Simulation summary

| formula | symmetry | theory | remark | result |
|---|---|---|---|---|
| Zr3O3N2 | Cmc2_1, #36 | DFT-HSE06 | - | ε∞ 5.06; optical index n 2.25; optical birefringence 0.131; below-gap reflectance 0.148; electronic part of the polarisability (αel) 15.8 Å³ per formula unit |
| VTaScO6 | P4_2nm, #102 | r2SCAN+U and HSE06 | has imaginary modes | ε∞ 5.33; optical index n 2.31; optical birefringence 0.044; below-gap reflectance 0.156; electronic part of the polarisability (αel) 14.1 Å³ per formula unit; wavenumber of the highest-lying longitudinal polar phonon 838 cm-1 |